BaRhH₃ (barium rhodium hydride) (space group C222₁)
functional: r²SCAN
nearest neighbours (Rh–H): 1.62 Å
nearest neighbours (Ba–H): 2.70 Å

intermetallic BaGaAl (space group C2)
functional: r²SCAN
electrons per atom (filled shells, Ba 5p): 5.9
band centre from the Fermi level (filled shells, Ba 5p): -14.09 eV
electrons per atom (filled shells, Ga 4s): 1.2
band centre from the Fermi level (filled shells, Ga 4s): -6.15 eV
electrons per atom (filled shells, Ga 4p): 2.6
band centre from the Fermi level (filled shells, Ga 4p): -2.40 eV

PtZnSn (space group F-43m)
functional: r²SCAN
calculated band gap: 0.00 eV

intermetallic TaNbV₂Ni₁₂ (space group Fmm2)
functional: PBEsol
density of states within about 0.4 eV of the Fermi level: 0.766 states/eV per atom
energy of mixing from TaVNi6 and NbVNi6 in the Pmm2 structure: -0.015 meV/atom

LiBaH3 (space group Pm-3m), temperature: 900, bands: hse06, carriers: holes, doping: 19
functional: r2SCAN's bands fitted to HSE06's (with spin-orbit coupling)
band gap of the bands used, in HSE06 with spin-orbit coupling: 3.27 eV

Ba₂CaCr₂F₁₄ (barium calcium chromium fluoride) (space group P2/c)
functional: r2SCAN+U
electron density of states mass: 21 m_e
effective density of conduction states at 300 K: 2.3e+21 per cm³
distance to the next conduction band of its spin: 0.00 eV
distance to the conduction bottom of the other spin: 1.48 eV
hole mass: 14 m_e
hole density of states mass: 8.3 m_e

Ag₆NbF₁₂ (silver niobium fluoride) (space group R3̄)
functional: r²SCAN
nearest neighbours (Nb–F): 1.91 Å
nearest neighbours (Ag–F): 2.21 Å

BiCO₃ (space group R3̄m)
functional: rVV10
lowest optical phonon at the zone centre (negative if imaginary): 39.24 cm⁻¹